- Sr3Mg3FeBi4 [#186]: DFT (PBE) (remark: another spin order may be lower) magnetic moment per formula unit 2.28 μB
- CrNiAs [#189]: DFT (r2SCAN) magnetic moment per formula unit 3.2 μB
- Tb2ReOs3 [P63/mmc]: DFT (PBE) (remark: 4f moments left out) magnetic moment per formula unit 0.00 μB
- MgBeO2 [#122]: DFT (r2SCAN) magnetic moment per formula unit 0.00 μB
- GaTaF6 [P1]: DFT (r2SCAN) magnetic moment per formula unit 0.00 μB
- MgBi2CrO6 [R3]: PBE+U (remark: another spin order may be lower) magnetic moment per formula unit 2.0 μB
- NaHoO2 [R-3m]: HSEsol (remark: other calculations of this phase find no net moment) magnetic moment per formula unit 4.0 μB
- Cu2CdO4 [#227]: r2SCAN+rVV10 magnetic moment per formula unit 4.00 μB